Calculated properties

At the HSE06 level, Ni₃AlO₆ (P3̄m1) shows a theoretical band gap in one spin channel of 3.68 eV.
According to HSE06, AlAm3O5 (I4/mcm) has a theoretical band gap in one spin channel of 6.03 eV.
At the HSE06 level, Li₂V₁₈O₃₉ (C2/m) shows a theoretical band gap in one spin channel of 3.74 eV.
According to HSE06, Ag₃Cr₂O₈ (Cmce) has a theoretical band gap in one spin channel of 2.78 eV.
According to HSE06, Na3Sr(O2)4 (Fmmm) has a theoretical band gap in one spin channel of 5.44 eV.
At the HSE06 level, Ba₃Mn₂PuO₉ (P3̄m1) shows a theoretical band gap in one spin channel of 4.10 eV.
At the HSE06 level, Cs₄NaPu₃Br₁₂ (Im3̄m) shows a theoretical band gap in one spin channel of 5.44 eV.
According to HSE06, Na₃Mn₂ZrTe₆ (C2/m) has a theoretical band gap in one spin channel of 1.32 eV.